Simulation summary

At the r²SCAN level, Zr2Co3Pt3 (Pmmm, No. 47) shows a unit cell volume of 117.7 Å³, a number of atoms in the cell of 8 and a volume per atom of 14.71 Å³.

At the r²SCAN level, HgMn4Te4 (I4/mmm, No. 139) shows a unit cell volume of 561.4 Å³ and a number of formula units Z of 2.

According to r²SCAN, KSc2Ti6C8 (Cmmm) has a unit cell volume of 480.1 Å³, a number of formula units Z of 2 and a volume per atom of 14.12 Å³.

According to HSE06, Cs3BiO3 (P213, No. 198) has a unit cell volume of 815.6 Å³ and a number of atoms in the cell of 28.